B1 H1 N2 Sr2 (Pnma, no. 62) by r2SCAN meta-GGA → conduction-band effective mass 1.30 m0
RbK2Hg2Br7 (rubidium potassium mercury bromide) (I4/mmm, no. 139) by r²SCAN+rVV10 → zz component of the Rb electric-field-gradient tensor in its principal axis system 0.74 ×10²¹ V/m², Rb-site field-gradient asymmetry parameter 0.00, Rb NQCC (absolute value) 2.40 MHz, highest pure quadrupole resonance frequency of rubidium 1.20 MHz, zz component of the K electric-field-gradient tensor in its principal axis system -0.71 ×10²¹ V/m², K-site field-gradient asymmetry parameter 0.00
Ca2Zr3O8 (C2/m) by HSE06 hybrid DFT → theoretical energy gap 5.46 eV
C8H14O4 (P1, no. 1) by r²SCAN0 (remark: doubtful: the cell may not be fully relaxed) → theoretical smallest valence-to-conduction band gap at the same k-point 8.017 eV
K3Cu3P2 (potassium copper phosphide) (R-3m, no. 166), T/K = 300 by r2SCAN meta-GGA → phonon frequency at 50% of cumulative κ_lat (grain size 100 nm) 44 cm⁻¹, phonon frequency at 90% of cumulative κ_lat (grain size 100 nm) 119 cm⁻¹
Ni2MnGa (Fm-3m) by MS2 → net magnetic moment μ 1.28 μB per atom [experimental value: saturation moment per atom = 1.05 μB]
rock-salt CrN (Fm-3m), (111) surface, ending in half a plane of N over Cr, from the bulk band edges by r2SCAN meta-GGA → surface electron affinity (EA) 5.71 eV
intermetallic Ta6W5Ir (Immm, no. 71) by r2SCAN meta-GGA → resistivity–mean free path product along the worst axis 12.4 ×10⁻¹⁶ Ω m²